First-principles data

[r2SCAN's bands with HSE06's correction to the gap (with spin-orbit coupling)] monoclinic ThTl2Te3 (C2/m), temperature: 300, doping: 20: computed bandgap including spin-orbit coupling (negative if the bands overlap) = 1.56 eV